Computed values

| Compound | Symmetry | Method | Reflectance at a wavelength of 450 nm [%] | Reflectance at a wavelength of 550 nm [%] | Reflectance at a wavelength of 633 nm [%] | Reflectance at a wavelength of 650 nm [%] |
|---|---|---|---|---|---|---|
| Ca-Ni-Ga compound CaNiGa3 | #63 | DFT (r2SCAN) | 50 | 55 | 60 | 60 |
| Ba4RhO6 (barium rhodium oxide) | #139 | DFT (r2SCAN) | 15 | 12 | 15 | 17 |
| AgTe2Se | I4/mmm | r2SCAN+rVV10 | 73 | 87 | 89 | 89 |
| Sr-La-Au compound SrLaAu3 | #63 | DFT (r2SCAN) | 48 | 44 | 54 | 56 |
| Y-Sn-Bi compound YSnBi | #63 | r2SCAN+rVV10 | 52 | 52 | 57 | 58 |
| YbCuPb | P63/mmc | DFT (r2SCAN) | 48 | 53 | 56 | 56 |
| Ca-La-Ni compound Ca2LaNi | #38 | DFT (r2SCAN) | 50 | 56 | 56 | 57 |
| La-Pd-Pt-Ga compound LaPdPtGa | #164 | DFT (r2SCAN) | 44 | 41 | 48 | 51 |
| Ca2NiIr3As4 (calcium nickel iridium arsenide) | #115 | DFT (r2SCAN) | 39 | 44 | 52 | 53 |
| Mg-Hf-Zr compound MgHfZr | #107 | DFT (r2SCAN) | 54 | 58 | 58 | 58 |
| UAl2Si (uranium aluminum silicide) | #123 | DFT (r2SCAN) | 53 | 58 | 57 | 59 |
| BiSb | R3m | r2SCAN+rVV10 | 80 | 78 | 74 | 73 |
| BaAg4Si2 (barium silver silicide) | #65 | DFT (r2SCAN) | 46 | 52 | 51 | 51 |
| Ir4AlB3 | Pmmm | DFT (r2SCAN) | 44 | 42 | 42 | 42 |
| Mn-Fe-Al compound MnFeAl | #129 | DFT (r2SCAN) | 49 | 52 | 58 | 58 |
| Ba-Zn-Ga compound Ba2ZnGa3 | #8 | DFT (r2SCAN) | 57 | 54 | 54 | 54 |
| Sr3Au4Sb2 (strontium gold antimonide) | #12 | r2SCAN+rVV10 | 51 | 51 | 48 | 46 |
| IrInGa2 | Cmcm | DFT (r2SCAN) | 49 | 48 | 54 | 54 |
| Ca2Pt3AuSn4 | P-4m2 | DFT (r2SCAN) | 49 | 63 | 64 | 64 |
| La6As2PTe3 | C2/m | r2SCAN+rVV10 | 28 | 28 | 21 | 19 |
| Sn6PSe3S2 | C2/m | r2SCAN+rVV10 | 66 | 62 | 57 | 57 |
| Sc2HfIr | Cmcm | DFT (r2SCAN) | 46 | 51 | 53 | 53 |
| La-Pd-Pt-Zn compound LaPdPtZn2 | #44 | DFT (r2SCAN) | 46 | 50 | 55 | 55 |
| Y-Zn-Ga compound Y2Zn5Ga | #63 | DFT (r2SCAN) | 48 | 50 | 59 | 60 |